When Hf4SnC2Se [P-6m2] is calculated with TPSS, the volume of the unit cell (8 atoms) is 132.8 Å³ and the volume per atom is 16.60 Å³. We ran PET-OMat-S (machine-learned potential) on hexagonal CaGeHgSe<sub>3</sub> [P-6] and found that its volume of the unit cell (6 atoms) is 194.3 Å³. When tetragonal S<sub>4</sub>SrW [I4<sub>1</sub>/a] is calculated with mBEEF, the volume of the unit cell is 659.9 Å³, the number of formula units Z is 4 and the volume per atom is 27.50 Å³. We ran r²SCAN+rVV10 on rhombohedral Bi<sub>2</sub>Ge<sub>7</sub>Te<sub>10</sub> [R3m] and found that its volume of the unit cell (hexagonal axes, 57 atoms) is 1652 Å³ and its volume per atom is 28.98 Å³. When tetragonal GeLi<sub>2</sub>S<sub>4</sub>Sr [I-42m] is calculated with r2SCAN, the volume of the unit cell (Z = 2) is 336.6 Å³ and the volume per atom is 21.04 Å³. We ran r2SCAN on monoclinic AlO<sub>4</sub>P [P2<sub>1</sub>] and found that its volume of the unit cell (12 atoms) is 184.0 Å³ and its volume per atom is 15.33 Å³. We ran revPBE+D3(BJ) on monoclinic InS [C2/m] and found that its volume of the unit cell is 180.0 Å³ and its number of atoms in the cell is 8. When monoclinic Mo<sub>2</sub>SSe<sub>5</sub>W [Cm] is calculated with optB86b-vdW, the volume of the unit cell (18 atoms) is 362.4 Å³. When tetragonal Al<sub>2</sub>CaGe<sub>2</sub> [P4/nmm] is calculated with r²SCAN+SOC, the volume of the unit cell (10 atoms) is 210.0 Å³ and the volume per atom is 21.00 Å³. When CuAu-I-type MnPd is calculated with HSE06 (remark: not the ground state), the volume of the unit cell is 31.21 Å³ and the number of formula units Z is 1. We ran r2SCAN on hexagonal C<sub>3</sub>Nb<sub>4</sub>Zr [P6<sub>3</sub>/mmc] and found that its volume of the unit cell (16 atoms) is 221.3 Å³. We ran r²SCAN+D3(BJ) on monoclinic In<sub>2</sub>GaAlSb<sub>3</sub>P [Cm, monoclinic] and found that its volume of the unit cell is 466.9 Å³ and its number of formula units Z is 2. When hexagonal Pd<sub>2</sub>RbS<sub>2</sub> [P-6m2] is calculated with HSEsol, the volume of the unit cell (Z = 2) is 244.4 Å³. We ran r2SCAN on tetragonal NbSi<sub>4</sub>V<sub>4</sub> [I4/m] and found that its volume of the unit cell (Z = 2) is 254.1 Å³. When rhombohedral F<sub>3</sub>Li<sub>3</sub>MoO<sub>3</sub> [R3] is calculated with HSE06, the volume of the unit cell (hexagonal axes, 30 atoms) is 309.3 Å³ and the volume per atom is 10.31 Å³. We ran r2SCAN on orthorhombic O<sub>4</sub>SiZr [Pmn2<sub>1</sub>] and found that its volume of the unit cell (12 atoms) is 123.4 Å³ and its volume per atom is 10.29 Å³. When rhombohedral GeO<sub>6</sub>SnZn<sub>2</sub> [R3] is calculated with PBE, the volume of the unit cell (hexagonal axes) is 333.1 Å³ and the number of formula units Z is 3. We ran PBE on tetragonal Ga<sub>3</sub>PSb<sub>2</sub> [I-4m2] and found that its volume of the unit cell (12 atoms) is 320.8 Å³. We ran PBEsol on monoclinic GaInSb<sub>2</sub> [Cm] and found that its volume of the unit cell (16 atoms) is 396.8 Å³. When orthorhombic BIr [Cmcm] is calculated with MACE-MPA-0 (machine-learned potential), the volume of the unit cell (8 atoms) is 90.29 Å³. We ran r²SCAN+rVV10 on tetragonal BiLaOSe<sub>2</sub> [P4/nmm] and found that its volume of the unit cell is 248.8 Å³ and its number of atoms in the cell is 10. When MgPtNiIn [F-43m] is calculated with PBEsol, the volume of the unit cell is 246.4 Å³ and the number of atoms in the cell is 16. When rhombohedral CaHfLa<sub>2</sub>O<sub>6</sub> [R-3] is calculated with r2SCAN, the volume of the unit cell (hexagonal axes) is 439.9 Å³, the number of formula units Z is 3 and the volume per atom is 14.66 Å³. When Li2Ge2Se3 [C2/m] is calculated with MS2, the volume of the unit cell (14 atoms) is 323.1 Å³ and the volume per atom is 23.08 Å³.